1. NaYTe4O10 (No. 133): r2SCAN meta-GGA electron band mass 0.58 m_e
2. C6H22Cl7N4Rh (No. 15): r2SCAN+rVV10 NN N–H separation 1.03 Å, NN H–C separation 1.09 Å, NN H–Cl separation 2.14 Å, NN Rh–Cl separation 2.35 Å
3. Pm-3m SrTl(110) on Pmc21 AlInN2(100) [wurtzite (11-20)]: r2SCAN+rVV10 (remark: this method failed a lab check: work of separation) work of separation W_sep 1.69 J m⁻²
4. VPt12Au3 (No. 123), neutral Pt monovacancy (v(Pt)) (site 5 of 5), supercell of 32 atoms: DFT (PBEsol) density of states N(E) averaged over approximately EF ± 0.4 eV 1.097 states/eV per atom
5. Pd2InF7 (No. 2): r2SCAN meta-GGA cell volume per atom 13.0 Å³/atom
6. ScSbTe3 (Pnma), at 600 K: r2SCAN+rVV10 third-order force as a percentage of the second-order force for classical thermal displacements 29, four-phonon scattering as a percentage of all scattering of heat-carrying phonons 21, off-diagonal contribution to lattice thermal conductivity in percent 18
7. Sr4PbTe5 (I4/mmm): DFT (PBEsol) formation enthalpy -1.46 eV per atom
8. lanthanum tetraphosphate (La2P4O13) (No. 15): r2SCAN meta-GGA elastic constant C46 -5.6 GPa
9. AgZn2GaSe4 (I-42m), Zn on Ag's site, in the growth that favours it most: r2SCAN with HSE06 band edges formation energy at the VBM for charge state +1 -0.77 eV, formation energy at the VBM for charge state 0 1.05 eV
10. Cr5Te6 (No. 162): r2SCAN meta-GGA largest atom-resolved magnetic moment 3.73 μB, saturation magnetic polarisation Js 0.78 T, modulus of the electron spin polarization P(EF) 100 %, lowest energy among non-FM spin configurations, referenced to FM 74 meV per magnetic atom; vs observed: Cr5Te6 (phase not stated): ordered moment 2.7 μB (for Cr, neutron diffraction)
11. YScCuAl (No. 216): r2SCAN meta-GGA bulk modulus 77 GPa
12. ordered RuSe0.5S1.5 (No. 4): r2SCAN meta-GGA elastic constant C11 399 GPa, elastic constant C12 60.2 GPa, elastic constant C13 60.8 GPa, elastic constant C22 398 GPa, elastic constant C23 60.1 GPa, elastic constant C33 397 GPa